DFT results

crystal & symmetry & theory & result \\
\hline
Zr & Fm-3m & PBE & cell volume V 92.92 Å³; number of atoms in the cell 4 \\
Y$_{4}$PoTe$_{3}$ & Pm$\bar{3}$m, cubic & PBEsol & cell volume V (Z = 1) 229.8 Å³ \\
NiY$_{2}$SrO$_{5}$ & C2/c, monoclinic & r²SCAN+U & cell volume V (36 atoms) 480.2 Å³; volume per atom 13.34 Å³ \\
LuScH2Br4 & P-6 & rev-vdW-DF2 & cell volume V (24 atoms) 482.4 Å³; volume per atom 20.10 Å³ \\
BaTiAs$_{2}$O$_{8}$ & C2/m, monoclinic & r²SCANh & cell volume V (24 atoms) 352.8 Å³ \\
Ni$_{5}$Fe$_{4}$ & I4/mmm, tetragonal & MACE-MPA-0 (machine-learned potential) & cell volume V (Z = 2) 205.7 Å³ \\
Cu$_{8}$Ge & I4/mmm, tetragonal & r2SCAN & cell volume V 213.1 Å³; number of atoms in the cell 18 \\
Sr2LaGeN & Pnma & r2SCAN & cell volume V (20 atoms) 526.0 Å³; volume per atom 26.30 Å³ \\
Al$_{2}$AuLiSe$_{4}$ & I$\bar{4}$2m, tetragonal & HSE03 & cell volume V (16 atoms) 376.0 Å³ \\
MnGeO$_{3}$ & P6$_{3}$/mmc, hexagonal & r2SCAN & cell volume V (10 atoms) 109.7 Å³; volume per atom 10.97 Å³ \\
K2PtS2 & Immm & r2SCAN & cell volume V 241.9 Å³; number of formula units Z 2 \\
1T-PdSe2 & P-3m1 & LDA & cell volume V 56.79 Å³; number of atoms in the cell 3; volume per atom 18.93 Å³ \\